Computed values

Q: What does HSEsol give for the C2 In1 Nb4 Se1(11-20) surface (P-6m2, No. 187) (t_film = 4.8 Å) (remark: doubtful: it includes the strain energy of another functional's geometry)?
A: The surface energy is 2.17 J/m2.

Task: estimate the hybrid DFT (HSE06) result for the (100) surface of TiNiGe2 (P4/nmm) (7.4 Å film) (remark: doubtful: it includes the strain energy of another functional's geometry).
Answer: surface energy 1.77 J/m2

Q: What does r2SCAN+rVV10 give for the zinc-blende cadmium selenide(1 1 0) surface (F-43m, No. 216)?
A: The surface energy is 0.48 J/m2.

Task: estimate the DFT (r2SCAN) result for the (10-10) surface of YbAuIn (P-62m) (ending in half a plane of YbAuIn over In).
Answer: surface energy 1.07 J/m2

Q: What does r2SCAN+rVV10 give for the As1 Li1 Mg1(1 1 0) surface (F-43m, No. 216)?
A: The surface energy is 0.85 J/m2.

Task: estimate the DFT (r2SCAN) result for the (0001) surface of Ca9Ge3N2 (P-3m1) (ending in Ge over 3 Ca).
Answer: surface energy 0.67 J/m2

Task: estimate the DFT (r2SCAN) result for the Ho1 Pd1 Sc1(0 1 3) surface (Pnma, No. 62).
Answer: surface energy 1.38 J/m2

Q: What does DFT (r2SCAN) give for the Ru2 Si1(30-32) surface (P-62m, No. 189)?
A: The surface energy is 2.28 J/m2.

Task: estimate the r2SCAN+rVV10 result for the Sb1 Se3 Si1(0 1 0) surface (P21/c, No. 14).
Answer: surface energy 0.39 J/m2

Q: What does GAM give for the (100) surface of SrAu2Zn2 (P4/nmm) (6.8 Å film) (remark: doubtful: it includes the strain energy of another functional's geometry)?
A: The surface energy is 0.47 J/m2.

Task: estimate the r2SCAN+rVV10 result for the Cd1 Sb2 Te3 Zn3(1 0 0) surface (P2221, No. 17).
Answer: surface energy 0.43 J/m2

Q: What does DFT (r2SCAN) give for the ordered Ru4Al2Ge1.5Si1.5(0 0 1) surface (P4mm, No. 99)?
A: The surface energy is 1.40 J/m2.

Q: What does DFT (r2SCAN) give for the Ca1 Cu2 O2(1 0 0) surface (Pnma, No. 62)?
A: The surface energy is 0.93 J/m2.

Q: What does DFT (r2SCAN) give for the In1 O9 Ta3(1 0 -2) surface (P21/m, No. 11) (terminated by 2 O over 2 O and O)?
A: The surface energy is 0.83 J/m2.

Task: estimate the r2SCAN+rVV10 result for the Ba1 Sb3(1 0 0) surface (C2/m, No. 12) (terminated by Sb over 2 Sb).
Answer: surface energy 0.57 J/m2

Q: What does DFT (r2SCAN) give for the (11-22) surface of SrAs2O6 (P-31m)?
A: The surface energy is 0.79 J/m2.

Q: What does DFT (r2SCAN) give for the Ca3 Cl2 Cu2 O4(0 0 1) surface (I4/mmm, No. 139) (terminated by Cl over Ca)?
A: The surface energy is 0.10 J/m2.

Q: What does DFT (r2SCAN) give for the In5 Ni2 Sc4(2 0 -1) surface (P2/m, No. 10) (non-spin-polarized)?
A: The surface energy is 1.19 J/m2.

Q: What does MACE-MPA-0 (machine-learned potential) give for the Co1 Ni3 Pt2(0 1 0) surface (Cm, No. 8) (t_film = 7.9 Å)?
A: The surface energy is 2.15 J/m2.

Task: estimate the DFT (r2SCAN) result for the divanadium phosphide(11-21) surface (P-62m, No. 189).
Answer: surface energy 1.90 J/m2

Q: What does DFT (r2SCAN) give for the (210) surface of ZnBe3Te4 (Pmn21)?
A: The surface energy is 0.35 J/m2.

Q: What does r2SCAN+rVV10 give for the La2 Pb1 Te4(1 0 0) surface (I-42d, No. 122) (alternative termination) (remark: may be polar)?
A: The surface energy is 0.63 J/m2.

Q: What does DFT (r2SCAN) give for the corundum-type Mg4Ta2O9(10-10) surface (terminated by Mg2O2 over O)?
A: The surface energy is 1.36 J/m2.

Q: What does DFT (r2SCAN) give for the Cs2 Mg3 P4 Sn1(3 1 -1) surface (Cm, No. 8)?
A: The surface energy is 0.40 J/m2.

Q: What does r2SCAN+D3(BJ) give for the Ca1 P2 Pd4(0 0 1) surface (P42/mnm, No. 136) (t_film = 7.4 Å)?
A: The surface energy is 1.73 J/m2.

Task: estimate the r2SCAN+rVV10 result for the (10-11) surface of BaSn2Sb2 (R-3m) (ending in half a plane of Ba over Sn).
Answer: surface energy 0.61 J/m2

Q: What does DFT (r2SCAN) give for the (10-10) surface of FeNiP (P-62m) (ending in Fe over P)?
A: The surface energy is 1.60 J/m2.

Q: What does DFT (r2SCAN) give for the B4 Mn1 Nd1(1 1 0) surface (Pbam, No. 55)?
A: The surface energy is 2.41 J/m2.

Q: What does r2SCAN+rVV10 give for the ordered MgSe0.75S0.25(2 1 0) surface (P-43m, No. 215)?
A: The surface energy is 0.98 J/m2.

Task: estimate the DFT (r2SCAN) result for the Ca1 P4 Sr2(1 0 0) surface (Fdd2, No. 43).
Answer: surface energy 0.70 J/m2

Q: What does r2SCAN+rVV10 give for the (100) surface of PbZn31Te32 (Pm)?
A: The surface energy is 0.39 J/m2.

Task: estimate the hybrid DFT (HSE06) result for the platinum monoboride(10-10) surface (P-3m1, No. 164) (t_film = 8.0 Å) (remark: doubtful: it includes the strain energy of another functional's geometry).
Answer: surface energy 1.76 J/m2